DFT results

Task: estimate the r²SCAN result for Cs2TiGe3O9 (P63/m) (at 300 K).
Answer: cubic forces at classical thermal displacements percent of harmonic 17, four phonon percent of heat carrying phonons scattering 15 and tunnelling percent of conductivity 25

Q: What does HSE06 + SOC give for holes in AuAsO4 (C2/c)?
A: The Seebeck coefficient at 300 K (doping 1e+18 per cm³) is 691 μV/K, the Seebeck coefficient at 300 K (doping 1e+19 per cm³) is 493 μV/K, the Seebeck coefficient at 300 K (doping 1e+20 per cm³) is 303 μV/K and the Seebeck coefficient at 300 K (doping 1e+21 per cm³) is 154 μV/K.

Task: estimate the r²SCAN result for MoNa₈K₇C₁₆ (No. 6).
Answer: volume 19.2 Å³/atom

Task: estimate the r²SCAN result for VSi₂N₄ (No. 194) (remark: the magnetic order is undecided).
Answer: largest atomic moment 0.80 μB, magnetisation 0.16 T and lead of parallel spins over the best other order 0.0 meV per magnetic atom

Task: estimate the r²SCAN result for GaIn₄Zn (No. 97).
Answer: computed band gap 0.00 eV

Task: estimate the r²SCAN result for Sn₂ZnMgSr (No. 129).
Answer: mean Bader charge (Sr) 1.41 e, mean Bader charge (Mg) 1.47 e, mean Bader charge (Zn) -0.16 e and mean Bader charge (Sn) -1.36 e

Task: estimate the GGA-PBEsol result for Bi₃Zn₂Ti₂La₄AsO₄ (No. 42) (remark: doubtful: the cell and its end members may not have kept one structure).
Answer: energy of mixing from La2TiZnAs2O2 and La2TiZnBi2O2 in the P-4m2 structure 8.578 meV/atom

Task: estimate the r2SCAN+rVV10 result for LuRb₆S₄ (No. 186).
Answer: states at the Fermi level per eV per atom of its element (Lu 5d) 0.044, states at the Fermi level per eV per atom of its element (Lu 4f) 0.00 and states at the Fermi level per eV per atom of its element (S 3p) 0.013

Task: estimate the HSE06 + SOC result for hole-type charge carriers in Y₁₃La₃O₂₄ (No. 5).
Answer: Seebeck coefficient at 900 K (doping 1e+18 per cm³) 768 μV/K, Seebeck coefficient at 900 K (doping 1e+19 per cm³) 569 μV/K, Seebeck coefficient at 900 K (doping 1e+20 per cm³) 371 μV/K and Seebeck coefficient at 900 K (doping 1e+21 per cm³) 177 μV/K

Task: estimate the r²SCAN result for Ca₄OCl₆ (No. 186).
Answer: refractive indices for light polarised (across c) 1.755 and refractive indices for light polarised (along c) 1.765

Task: estimate the r²SCAN result for Sn₄Cu₃ (No. 166).
Answer: interband ε2 (0.5 eV) 104, interband ε2 (0.75 eV) 76, interband ε2 (1 eV) 50, interband ε2 (1.25 eV) 41, interband ε2 (1.5 eV) 35 and interband ε2 (2 eV) 24

Task: estimate the BEEF-vdW result for TaZrS₂Te₂ (No. 156).
Answer: density of states within about 0.4 eV of the Fermi level 0.481 states/eV per atom